DFT results

r²SCAN run on Gd3Sn7 (space group Cmmm), (110) surface, ending in Sn over Sn and Gd finished: work function = 4.0 eV
r2SCAN+rVV10 run on ZrNbFe4Sn2(111) (space group P4/mmm) finished: work function = 4.1 eV
r²SCAN run on Ca2Ir3O8(10-11) (space group R-3m), O-terminated, with O and 2 Ir beneath finished: work function = 5.3 eV
r2SCAN+rVV10 run on V3Ga2N (space group P4132), (110) surface finished: work function = 4.5 eV
HISS run on ScPtGaAl(010) (space group Cmc2_1), 9.7 Å thick finished: work function = 3.5 eV
r²SCAN run on Heusler Ni2NbGa(331) (space group Fm-3m), spin polarisation off finished: work function = 4.7 eV
r2SCAN+rVV10 run on ThRu2Ge2(001) (space group I4/mmm) finished: work function = 2.9 eV
r²SCAN run on La2PdCu (space group Amm2), (001) surface, ending in La over Pd finished: work function = 2.7 eV
GGA-PBEsol run on MgPdAuZn(110) (space group F-43m), 13.3 Å thick finished: work function = 4.4 eV
r²SCAN run on Fe2P-type Pt2Ge(10-10) (space group P-62m), Pt-terminated, with Ge, Pt and Pt2Ge beneath finished: work function = 5.0 eV
r²SCAN run on Y2Rh3Ge (space group R-3m), (0001) surface, ending in Ge over Y finished: work function = 3.5 eV
r²SCAN run on Pd2Au3Sn2(100) (space group C2/m), 13.8 Å thick finished: work function = 4.5 eV
r²SCAN run on Ba2SrRuO6(001) (space group I4/m), SrRuO4-terminated, with O beneath finished: work function = 3.8 eV
r²SCAN run on Nd5Ni2Bi(001) (space group I4/mcm) finished: work function = 3.6 eV
r²SCAN run on Co2Pt(11-2) (space group C2/m), Co2Pt-terminated, with Co2Pt beneath finished: work function = 5.0 eV
r²SCAN run on Ca2PbGe2(201) (space group P4/mbm) finished: work function = 3.6 eV
r²SCAN run on Ni3CuAl4(110) (space group P4/mmm), spin polarisation off finished: work function = 4.8 eV
r2SCAN+SOC run on Pt2AgTe3(0001) (space group P-3m1), 15.5 Å thick finished: work function = 4.6 eV
GGA-PBEsol run on Sc3SiN, thin film exposing the (100) face, ~9 Å thick, indexed on the ordered crystal's axes, outermost Sc replaced by Lu finished: work function = 2.8 eV
r²SCAN run on MnIr8 (space group I4/mmm), (100) surface finished: work function = 4.8 eV
r2SCAN+SOC run on SrAu2Al2(100) (space group I4/mmm), 6.5 Å thick finished: work function = 3.6 eV
r²SCAN run on HfTa2C3(111) (space group P4/nmm) finished: work function = 3.4 eV
HSEsol run on GdFe2B2 (space group I4/mmm), (101) surface, 13.4 Å film finished: work function = 4.7 eV
HSE run on AgCu9 (space group C2/m), (100) surface, 4.0 Å film finished: work function = 4.1 eV
r²SCAN run on YRu2RhB2 (space group Cmmm), (001) surface, ending in Ru2Rh over YB2 finished: work function = 4.4 eV
r²SCAN run on ZrNi4Ag(110) (space group F-43m), ZrNi2Ag-terminated, with 2 Ni beneath finished: work function = 4.1 eV
r²SCAN run on Ti3Se3S(11-20) (space group P6_3/m) finished: work function = 4.4 eV
r²SCAN run on MgNiGe (space group Pnma), (001) surface, ending in Mg over Ge finished: work function = 3.6 eV
r²SCAN run on Ca6NbO8 (space group Fm-3m), (110) surface, ending in half a plane of Ca over 2 O finished: work function = 2.8 eV
r²SCAN run on YAu2Ga(10-10) (space group P6_3/mmc), terminated by 2 Ga, with YAu2 beneath finished: work function = 4.5 eV
r2SCAN+rVV10 run on Y5Sb3(10-11) (space group P6_3/mcm), terminated by 2 Y, with Sb beneath finished: work function = 3.0 eV
r²SCAN run on Ca3AuAl3Si2(0001) (space group P-62m), Ca3Au-terminated, with Al3Si2 beneath finished: work function = 3.4 eV